cubic InRhCoSc (F-43m)
functional: r2SCAN
partial DOS of Sc 3d states at E_F per eV and Sc atom: 0.33
partial DOS of Co 3d states at E_F per eV and Co atom: 0.31
partial DOS of Rh 4d states at E_F per eV and Rh atom: 0.24
partial DOS of In 5s states at E_F per eV and In atom: 0.024
partial DOS of In 5p states at E_F per eV and In atom: 0.29

TiCoCu4 (F-43m), on the lattice of ZrCoCu4
functional: r2SCAN
remark: doubtful
density of states N(E) averaged over approximately E_F ± 0.2 eV: 0.699 states/eV per atom
spin polarisation near the Fermi level: -8.93 %
highest spin magnetic moment among all atomic sites: 1.942 Bohr magnetons

CoPdTeO6 (P-31c)
functional: r²SCAN+U
remark: without LO-TO splitting
highest Γ-point phonon frequency: 683 cm^-1

tetragonal Ga2Ta3 (P4/mbm), Va_Ga×, at the Ga-rich extreme
functional: r2SCAN
unrelaxed E_form: 3.48 eV
change in total magnetic moment: 0.0 Bohr magnetons

monoclinic Pt2VSe3Te3 (Cm)
functional: MS1
density of states N(E) averaged over approximately E_F ± 0.2 eV: 0.325 states/eV per atom
spin polarisation near the Fermi level: 20.09 %
highest spin magnetic moment among all atomic sites: 1.833 Bohr magnetons

orthorhombic FeVNb (Imma)
functional: optB88-vdW
density of states N(E) averaged over approximately E_F ± 0.2 eV: 1.313 states/eV per atom

trigonal TcNaRbF6 (P-31c)
functional: r2SCAN
size of the Na NMR quadrupolar coupling C_Q: 1.60 MHz
highest ν_NQR(Na): 0.798 MHz
V_zz at the Tc nucleus: 0.98 ×10²¹ V/m²
η of the EFG at Tc: 0.00
size of the Tc NMR quadrupolar coupling C_Q: 3.07 MHz
highest ν_NQR(Tc): 0.512 MHz

Rb2KBi (P63/mmc)
functional: r²SCAN+rVV10
E_f: -0.50 eV per atom

orthorhombic AgPt5La7 (Cmcm)
functional: r2SCAN
Ag 4d orbital occupancy per atom: 9.7
silver 4d band centre (filled states only, Fermi level at zero): -5.17 eV

tungstenite (tungsten disulfide) (P63/mmc), absolute temperature 300 K
functional: r²SCAN+rVV10
median velocity of phonons carrying heat along the worst-conducting direction: 1.4 km/s
τ_median of heat carriers along the axis of smallest κ: 140 ps

trigonal SnHf2Se6 (P-3m1), biaxial ε_∥ = +0.5%, (0001) plane
functional: r²SCAN+D3(BJ)
lowest optical phonon frequency at Γ (imaginary shown as negative): 17.11 cm^-1

monoclinic Cd2Pb2SSe3 (Cm)
functional: sX-LDA
calculated bandgap: 0.88 eV

Pr2Al3Ge4 (Cmce)
functional: r2SCAN
ε_2^inter(0.5 eV): 45
ε_2^inter(0.75 eV): 40
ε_2^inter(1 eV): 44
ε_2^inter(1.25 eV): 44
ε_2^inter(1.5 eV): 42
ε_2^inter(2 eV): 34

orthorhombic Ta13Ge2 (Pnnm), spin-paired calculation
functional: r2SCAN
volume: 17.7 Å^3/atom

tetragonal Sn3Pd4RhSr2 (P-4m2)
functional: r2SCAN
ε_2^inter(3 eV): 7.3
ε_2^inter(5 eV): 5.1

orthorhombic In5AgZr6 (Cmmm)
functional: r2SCAN
remark: metallic, and in good metals electrons carry most of the heat
K/G: 2.18
longitudinal wave speed c_L: 4.58 km/s
shear-wave speed c_s: 2.44 km/s
v_m: 2.73 km/s
θ_D: 292 K
minimum lattice thermal conductivity κ_min: 0.68 W/mK

rhombohedral C6H14Cl6N2Pt (R-3m)
functional: r²SCAN+rVV10
C11: 33.1 GPa
C12: 13.3 GPa
C13: 10.8 GPa
C33: 60.2 GPa
C44: 7.1 GPa
C14: -4.5 GPa

cubic boron nitride (F-43m), (O_N–O_N) defect complex
functional: r2SCAN
E(2+/0) - E_VBM: 3.49 eV

Ni2In-type FeMnGe (P63/mmc)
functional: r2SCAN
Mn 3d orbital occupancy per atom: 5.8
manganese 3d band centre (filled states only, Fermi level at zero): -2.94 eV
Fe 3d orbital occupancy per atom: 6.8
iron 3d band centre (filled states only, Fermi level at zero): -2.50 eV
Ge 4s orbital occupancy per atom: 1.5
germanium 4s band centre (filled states only, Fermi level at zero): -9.97 eV

wolframite-type ScTaO4 (P2/c), -2% uniaxial strain along [100]
functional: PBEsol
lowest optical phonon frequency at Γ (imaginary shown as negative): 113.0 cm^-1
ε_∞ (isotropic average): 5.109
mean long-wavelength refractive index: 2.260

rhombohedral VTeS (R-3m)
functional: HSE06
calculated bandgap: 0.00 eV

cubic PtCo2S4 (Fd-3m)
functional: r2SCAN
L* (CIELAB colour): 76
a*: -1
CIE 1976 a,b chroma: 1

Na4FeO3 (Cc)
functional: r²SCAN+U
magnetic moment: 0.00 μB per atom

orthorhombic tungsten trioxide (P212121)
functional: r2SCAN
average on-site force constant of W: 742 N/m
average on-site force constant of O: 281 N/m

monoclinic C7H6Cl4N2O2 (Cc), at 8 GPa
functional: LDA
hole effective mass (harmonic mean over directions): 4.877 m0

cubic Rh3La2Sb2 (I213)
functional: r2SCAN
D(E_F) with spin-orbit interaction: 0.43 per eV per atom

Yb2Ni12As7 (P-6)
functional: r2SCAN
average Yb Bader charge: 1.45 e
average Ni Bader charge: 0.05 e
average As Bader charge: -0.51 e

polar orthorhombic zirconia, Ni_Zr
functional: r²SCAN with HSE06 band edges
remark: further charges may be stable
E(-/2-) - E_VBM: 1.85 eV
E_CBM - E(-/2-): 3.64 eV
E(2-/4-) - E_VBM: 4.87 eV
E_CBM - E(2-/4-): 0.63 eV

Zr4Ir (I4/m), 193Ir Mössbauer spectrum
functional: r2SCAN
Ir Mössbauer isomer shift with respect to iridium metal: 1.85 mm/s

orthorhombic NiTiB3 (Cmcm)
functional: r2SCAN
μ_0M: 0.091 T
electron spin polarisation at ε_F: 20 %

monoclinic FeTi2O10P2 (P21/c), (100)-oriented surface, half a plane of Fe termination above O
functional: r²SCAN+U
on-site magnetic moment μ of the outermost Fe atoms: 3.21 Bohr magnetons

Fe2NiPd9 (P4/mmm)
functional: r2SCAN
d ln M/d ln V: 0.24
hydrostatic bulk modulus: 175 GPa